r2SCAN with HSE06 band edges predicts that a Se-on-Zn antisite in ordered Cd0.2Zn0.8Se (I-4m2) (site 4e at 0 0 0.2, in the growth that favours it most) (remark: further charges may be stable) has a formation energy (E_F = E_g/2) of 1.70 eV.